strontium titanate (space group P6$_3$/mmc) was studied in SevenNet-0 (machine-learned potential), where its unit-cell volume equals 380.3 Å³, its number of atoms in the cell equals 30 and its volume per atom equals 12.68 Å³.

Within PET-OMAD-S (machine-learned potential), TiSi$_5$C$_6$ (space group R3) is found to have a unit-cell volume (hexagonal axes) of 388.2 Å³, a number of formula units Z of 3 and a volume per atom of 10.78 Å³.

Ca3La6BC2Sn3 (space group C2/m) was studied in PBEsol, where its unit-cell volume (Z = 2) equals 801.4 Å³.

Ca2MgFeSi4O12 (space group C2, #5) was studied in r²SCAN+U, where its unit-cell volume equals 446.4 Å³ and its number of formula units Z equals 2.